DFT results

| compound | symmetry | case | theory | remark | result |
|---|---|---|---|---|---|
| CuBSe2 | Pna2_1 | boron on the selenium site, site 4a at 0.11 0.14 0.61, in the growth that favours it most | r2SCAN with HSE06 band edges | further charges may be stable | defect formation energy of the +1 charge state for E_F at the valence band edge 2.83 eV; defect formation energy of the -1 charge state for E_F at the valence band edge 3.36 eV; defect formation energy of the -2 charge state for E_F at the valence band edge 5.16 eV; defect formation energy of the -3 charge state for E_F at the valence band edge 6.94 eV |
| half-Heusler ZrRhSb | - | carbon at the antimony position, in the growth that favours it most | r2SCAN with HSE06 band edges | further charges may be stable | defect formation energy of the +2 charge state for E_F at the valence band edge 5.00 eV; defect formation energy of the 0 charge state for E_F at the valence band edge 5.31 eV; defect formation energy of the -1 charge state for E_F at the valence band edge 5.59 eV |
| α-AgSbS2 | C2/c | sulfur on the antimony site, in the growth that favours it most | r2SCAN with HSE06 band edges | - | defect formation energy of the +1 charge state for E_F at the valence band edge 0.30 eV; defect formation energy of the 0 charge state for E_F at the valence band edge 1.08 eV; defect formation energy of the -1 charge state for E_F at the valence band edge 1.93 eV |
| Ca2Pt3O8 | R-3m | platinum vacancy, in equilibrium with the phases into which the crystal would decompose | r2SCAN with HSE06 band edges | - | defect formation energy of the 0 charge state for E_F at the valence band edge 5.28 eV; defect formation energy of the -4 charge state for E_F at the valence band edge 12.12 eV |
| CaSe2O5 | Pbca | F on O's site, site 8c at 0.1 0.52 0.18, in the growth that favours it most | r2SCAN with HSE06 band edges | further charges may be stable | defect formation energy of the +1 charge state for E_F at the valence band edge -0.89 eV; defect formation energy of the 0 charge state for E_F at the valence band edge 1.34 eV; defect formation energy of the -1 charge state for E_F at the valence band edge 4.19 eV |
| Ba3(BO3)P | P6_3/mmc | fluorine at the oxygen position, in the growth that favours it most | r2SCAN with HSE06 band edges | - | defect formation energy of the -1 charge state for E_F at the valence band edge 4.14 eV |
| Mg2GeO4 | Imma | magnesium on the germanium site, in the growth that favours it most | r2SCAN with HSE06 band edges | - | defect formation energy of the 0 charge state for E_F at the valence band edge 3.90 eV; defect formation energy of the -1 charge state for E_F at the valence band edge 4.66 eV; defect formation energy of the -2 charge state for E_F at the valence band edge 7.23 eV |
| SrCuSF | P4/nmm | Sr on Cu's site, in the growth that favours it most | r2SCAN with HSE06 band edges | - | defect formation energy of the +1 charge state for E_F at the valence band edge 2.87 eV |